Calculations on electrons in strontium palladium silicide (SrPdSi) in P213 with HSE06 + SOC yield a Seebeck coefficient at 600 K and a carrier concentration of 1e+18 cm⁻³ of 17 μV K⁻¹, a Seebeck coefficient at 600 K and a carrier concentration of 1e+19 cm⁻³ of 17 μV K⁻¹, a Seebeck coefficient at 600 K and a carrier concentration of 1e+20 cm⁻³ of 17 μV K⁻¹ and a Seebeck coefficient at 600 K and a carrier concentration of 1e+21 cm⁻³ of 16 μV K⁻¹. With r2SCAN + SOC, we obtain for holes in antiperovskite Ho3AlC (remark: The undoped crystal's own electrons and holes change the coefficient by 10 μV/K or more up to 10²⁰ per cm³ at 300 K, up to 10²¹ at 600 K and up to 10²¹ at 900 K, and the second set's often at heavier doping and lower temperature too. Those values, of which some even have their sign reversed, hang on the overlap, and on giving electrons and holes the same relaxation time. r2SCAN can close a real gap. In the DFT code and without spin-orbit coupling, HSE06 gives these bands no gap) a Seebeck coefficient at 600 K and a carrier concentration of 1e+18 cm⁻³ of -27 μV K⁻¹, a Seebeck coefficient at 600 K and a carrier concentration of 1e+19 cm⁻³ of -25 μV K⁻¹, a Seebeck coefficient at 600 K and a carrier concentration of 1e+20 cm⁻³ of -5 μV K⁻¹ and a Seebeck coefficient at 600 K and a carrier concentration of 1e+21 cm⁻³ of 85 μV K⁻¹. With r2SCAN + SOC, we obtain for holes in calcium tin nitride (CaSnN2) in R-3m a Seebeck coefficient at 600 K and a carrier concentration of 1e+18 cm⁻³ of 786 μV K⁻¹, a Seebeck coefficient at 600 K and a carrier concentration of 1e+19 cm⁻³ of 588 μV K⁻¹, a Seebeck coefficient at 600 K and a carrier concentration of 1e+20 cm⁻³ of 390 μV K⁻¹ and a Seebeck coefficient at 600 K and a carrier concentration of 1e+21 cm⁻³ of 203 μV K⁻¹. Calculations on holes in La3Au3Bi4 intermetallic in I-43d with r2SCAN + SOC (remark: The undoped crystal's own electrons and holes change the coefficient by 10 μV/K or more up to 10¹⁸ per cm³ at 300 K, up to 10²⁰ at 600 K and up to 10²⁰ at 900 K, and the second set's often at heavier doping and lower temperature too. Those values, of which some even have their sign reversed, hang on the gap, and on giving electrons and holes the same relaxation time. r2SCAN usually makes a gap too narrow. HSE06 gives these bands a gap of 0.49 eV) yield a Seebeck coefficient at 600 K and a carrier concentration of 1e+18 cm⁻³ of -244 μV K⁻¹, a Seebeck coefficient at 600 K and a carrier concentration of 1e+19 cm⁻³ of 51 μV K⁻¹, a Seebeck coefficient at 600 K and a carrier concentration of 1e+20 cm⁻³ of 299 μV K⁻¹ and a Seebeck coefficient at 600 K and a carrier concentration of 1e+21 cm⁻³ of 117 μV K⁻¹. Calculations on electrons in BaCaAs2O7 in P-1 with r2SCAN + SOC yield a Seebeck coefficient at 600 K and a carrier concentration of 1e+18 cm⁻³ of -496 μV K⁻¹, a Seebeck coefficient at 600 K and a carrier concentration of 1e+19 cm⁻³ of -301 μV K⁻¹ and a Seebeck coefficient at 600 K and a carrier concentration of 1e+20 cm⁻³ of -127 μV K⁻¹. With r2SCAN + SOC, we obtain for holes in indium aluminum tin fluoride (InAlSnF6) in Cm a Seebeck coefficient at 600 K and a carrier concentration of 1e+18 cm⁻³ of 811 μV K⁻¹, a Seebeck coefficient at 600 K and a carrier concentration of 1e+19 cm⁻³ of 612 μV K⁻¹, a Seebeck coefficient at 600 K and a carrier concentration of 1e+20 cm⁻³ of 414 μV K⁻¹ and a Seebeck coefficient at 600 K and a carrier concentration of 1e+21 cm⁻³ of 213 μV K⁻¹. Calculations on holes in cesium rubidium yttrium fluoride (Cs2RbYF6) in Fm-3m with HSE06 + SOC yield a Seebeck coefficient at 600 K and a carrier concentration of 1e+18 cm⁻³ of 896 μV K⁻¹, a Seebeck coefficient at 600 K and a carrier concentration of 1e+19 cm⁻³ of 698 μV K⁻¹, a Seebeck coefficient at 600 K and a carrier concentration of 1e+20 cm⁻³ of 499 μV K⁻¹ and a Seebeck coefficient at 600 K and a carrier concentration of 1e+21 cm⁻³ of 302 μV K⁻¹. Calculations on electrons in lead zirconium oxide (PbZrO3) in P4mm with r2SCAN + SOC yield a Seebeck coefficient at 600 K and a carrier concentration of 1e+18 cm⁻³ of -461 μV K⁻¹, a Seebeck coefficient at 600 K and a carrier concentration of 1e+19 cm⁻³ of -266 μV K⁻¹ and a Seebeck coefficient at 600 K and a carrier concentration of 1e+20 cm⁻³ of -101 μV K⁻¹. Calculations on holes in β-Ge3N4 in P63/m with r2SCAN + SOC yield a Seebeck coefficient at 600 K and a carrier concentration of 1e+18 cm⁻³ of 772 μV K⁻¹, a Seebeck coefficient at 600 K and a carrier concentration of 1e+19 cm⁻³ of 574 μV K⁻¹, a Seebeck coefficient at 600 K and a carrier concentration of 1e+20 cm⁻³ of 375 μV K⁻¹ and a Seebeck coefficient at 600 K and a carrier concentration of 1e+21 cm⁻³ of 177 μV K⁻¹. With r2SCAN + SOC, we obtain for holes in magnesium iridium aluminum boride (Mg2Ir5AlB2) in P4/mbm (remark: The undoped crystal's own electrons and holes change the coefficient by 10 μV/K or more up to 10²¹ per cm³ at 300 K, up to 10²¹ at 600 K and up to 10²¹ at 900 K, and the second set's often at heavier doping and lower temperature too. Those values hang on the overlap, and on giving electrons and holes the same relaxation time. r2SCAN can close a real gap) a Seebeck coefficient at 600 K and a carrier concentration of 1e+18 cm⁻³ of 9 μV K⁻¹, a Seebeck coefficient at 600 K and a carrier concentration of 1e+19 cm⁻³ of 9 μV K⁻¹, a Seebeck coefficient at 600 K and a carrier concentration of 1e+20 cm⁻³ of 9 μV K⁻¹ and a Seebeck coefficient at 600 K and a carrier concentration of 1e+21 cm⁻³ of 8 μV K⁻¹. Calculations on holes in BaSbO2Cl in Cmcm with r2SCAN + SOC yield a Seebeck coefficient at 600 K and a carrier concentration of 1e+18 cm⁻³ of 738 μV K⁻¹, a Seebeck coefficient at 600 K and a carrier concentration of 1e+19 cm⁻³ of 539 μV K⁻¹, a Seebeck coefficient at 600 K and a carrier concentration of 1e+20 cm⁻³ of 341 μV K⁻¹ and a Seebeck coefficient at 600 K and a carrier concentration of 1e+21 cm⁻³ of 143 μV K⁻¹. Calculations on holes in MgNb2O6 in Pbcn with HSE06 + SOC yield a Seebeck coefficient at 600 K and a carrier concentration of 1e+18 cm⁻³ of 819 μV K⁻¹, a Seebeck coefficient at 600 K and a carrier concentration of 1e+19 cm⁻³ of 621 μV K⁻¹, a Seebeck coefficient at 600 K and a carrier concentration of 1e+20 cm⁻³ of 423 μV K⁻¹ and a Seebeck coefficient at 600 K and a carrier concentration of 1e+21 cm⁻³ of 227 μV K⁻¹. With HSE06 + SOC, we obtain for holes in aluminum sulfide (Al2S3) in R-3c a Seebeck coefficient at 600 K and a carrier concentration of 1e+18 cm⁻³ of 701 μV K⁻¹, a Seebeck coefficient at 600 K and a carrier concentration of 1e+19 cm⁻³ of 503 μV K⁻¹, a Seebeck coefficient at 600 K and a carrier concentration of 1e+20 cm⁻³ of 307 μV K⁻¹ and a Seebeck coefficient at 600 K and a carrier concentration of 1e+21 cm⁻³ of 134 μV K⁻¹. With r2SCAN + SOC, we obtain for electrons in barium strontium indium arsenide (Ba2SrIn2As4) in C2/m (remark: The undoped crystal's own electrons and holes change the coefficient by 10 μV/K or more up to 10¹⁸ per cm³ at 600 K and up to 10¹⁹ at 900 K, and the second set's often at heavier doping and lower temperature too. Those values hang on the gap, and on giving electrons and holes the same relaxation time. r2SCAN usually makes a gap too narrow. HSE06 gives these bands a gap of 0.73 eV) a Seebeck coefficient at 600 K and a carrier concentration of 1e+18 cm⁻³ of -398 μV K⁻¹, a Seebeck coefficient at 600 K and a carrier concentration of 1e+19 cm⁻³ of -350 μV K⁻¹, a Seebeck coefficient at 600 K and a carrier concentration of 1e+20 cm⁻³ of -178 μV K⁻¹ and a Seebeck coefficient at 600 K and a carrier concentration of 1e+21 cm⁻³ of -30 μV K⁻¹. With HSE06 + SOC, we obtain for holes in Cs3CdBr5 in I4/mcm (remark: The holes are so heavy that they may hop rather than move in bands, which the calculation assumes) a Seebeck coefficient at 600 K and a carrier concentration of 1e+18 cm⁻³ of 764 μV K⁻¹, a Seebeck coefficient at 600 K and a carrier concentration of 1e+19 cm⁻³ of 566 μV K⁻¹, a Seebeck coefficient at 600 K and a carrier concentration of 1e+20 cm⁻³ of 367 μV K⁻¹ and a Seebeck coefficient at 600 K and a carrier concentration of 1e+21 cm⁻³ of 162 μV K⁻¹. With HSE06 + SOC, we obtain for electrons in Ba3B6O11F2 in P21 a Seebeck coefficient at 600 K and a carrier concentration of 1e+18 cm⁻³ of -526 μV K⁻¹, a Seebeck coefficient at 600 K and a carrier concentration of 1e+19 cm⁻³ of -330 μV K⁻¹, a Seebeck coefficient at 600 K and a carrier concentration of 1e+20 cm⁻³ of -148 μV K⁻¹ and a Seebeck coefficient at 600 K and a carrier concentration of 1e+21 cm⁻³ of -36 μV K⁻¹. Calculations on holes in ilmenite-type LiAsO3 in R-3 with r2SCAN + SOC yield a Seebeck coefficient at 600 K and a carrier concentration of 1e+18 cm⁻³ of 876 μV K⁻¹, a Seebeck coefficient at 600 K and a carrier concentration of 1e+19 cm⁻³ of 678 μV K⁻¹, a Seebeck coefficient at 600 K and a carrier concentration of 1e+20 cm⁻³ of 480 μV K⁻¹ and a Seebeck coefficient at 600 K and a carrier concentration of 1e+21 cm⁻³ of 282 μV K⁻¹. With HSE06 + SOC, we obtain for electrons in CuPtPS2 in Cmc21 a Seebeck coefficient at 600 K and a carrier concentration of 1e+18 cm⁻³ of -665 μV K⁻¹, a Seebeck coefficient at 600 K and a carrier concentration of 1e+19 cm⁻³ of -476 μV K⁻¹, a Seebeck coefficient at 600 K and a carrier concentration of 1e+20 cm⁻³ of -290 μV K⁻¹ and a Seebeck coefficient at 600 K and a carrier concentration of 1e+21 cm⁻³ of -133 μV K⁻¹. With r2SCAN + SOC, we obtain for holes in C4H14F5InN2 in Ibam (remark: The holes are so heavy that they may hop rather than move in bands, which the calculation assumes) a Seebeck coefficient at 600 K and a carrier concentration of 1e+18 cm⁻³ of 837 μV K⁻¹, a Seebeck coefficient at 600 K and a carrier concentration of 1e+19 cm⁻³ of 639 μV K⁻¹, a Seebeck coefficient at 600 K and a carrier concentration of 1e+20 cm⁻³ of 440 μV K⁻¹ and a Seebeck coefficient at 600 K and a carrier concentration of 1e+21 cm⁻³ of 241 μV K⁻¹. With r2SCAN + SOC, we obtain for holes in SmCuPb intermetallic in P63mc (remark: The undoped crystal's own electrons and holes change the coefficient by 10 μV/K or more up to 10²⁰ per cm³ at 300 K, up to 10²⁰ at 600 K and up to 10²¹ at 900 K, and the second set's often at heavier doping and lower temperature too. Those values, of which some even have their sign reversed, hang on the overlap, and on giving electrons and holes the same relaxation time. r2SCAN can close a real gap. In the DFT code and without spin-orbit coupling, HSE06 gives these bands no gap) a Seebeck coefficient at 600 K and a carrier concentration of 1e+18 cm⁻³ of -31 μV K⁻¹, a Seebeck coefficient at 600 K and a carrier concentration of 1e+19 cm⁻³ of -31 μV K⁻¹, a Seebeck coefficient at 600 K and a carrier concentration of 1e+20 cm⁻³ of -28 μV K⁻¹ and a Seebeck coefficient at 600 K and a carrier concentration of 1e+21 cm⁻³ of 16 μV K⁻¹. Calculations on holes in thallium tungsten oxide (Tl2WO4) in P-3m1 with HSE06 + SOC yield a Seebeck coefficient at 600 K and a carrier concentration of 1e+18 cm⁻³ of 743 μV K⁻¹, a Seebeck coefficient at 600 K and a carrier concentration of 1e+19 cm⁻³ of 545 μV K⁻¹, a Seebeck coefficient at 600 K and a carrier concentration of 1e+20 cm⁻³ of 346 μV K⁻¹ and a Seebeck coefficient at 600 K and a carrier concentration of 1e+21 cm⁻³ of 144 μV K⁻¹. Calculations on holes in magnesium cadmium zinc telluride (Mg2CdZn2Te5) in I-4m2 with HSE06 + SOC yield a Seebeck coefficient at 600 K and a carrier concentration of 1e+18 cm⁻³ of 579 μV K⁻¹, a Seebeck coefficient at 600 K and a carrier concentration of 1e+19 cm⁻³ of 383 μV K⁻¹, a Seebeck coefficient at 600 K and a carrier concentration of 1e+20 cm⁻³ of 200 μV K⁻¹ and a Seebeck coefficient at 600 K and a carrier concentration of 1e+21 cm⁻³ of 62 μV K⁻¹. Calculations on electrons in beryllium selenide (BeSe) in P42/mnm with HSE06 + SOC yield a Seebeck coefficient at 600 K and a carrier concentration of 1e+18 cm⁻³ of -538 μV K⁻¹, a Seebeck coefficient at 600 K and a carrier concentration of 1e+19 cm⁻³ of -341 μV K⁻¹, a Seebeck coefficient at 600 K and a carrier concentration of 1e+20 cm⁻³ of -158 μV K⁻¹ and a Seebeck coefficient at 600 K and a carrier concentration of 1e+21 cm⁻³ of -61 μV K⁻¹. Calculations on holes in calcium cadmium arsenide (CaCd2As2) in P-3m1 with HSE06 + SOC yield a Seebeck coefficient at 600 K and a carrier concentration of 1e+18 cm⁻³ of 547 μV K⁻¹, a Seebeck coefficient at 600 K and a carrier concentration of 1e+19 cm⁻³ of 352 μV K⁻¹, a Seebeck coefficient at 600 K and a carrier concentration of 1e+20 cm⁻³ of 173 μV K⁻¹ and a Seebeck coefficient at 600 K and a carrier concentration of 1e+21 cm⁻³ of 62 μV K⁻¹.